DFT (r2SCAN) run on Dy4UC4 [C2/m] finished: volume = 18 Å³/atom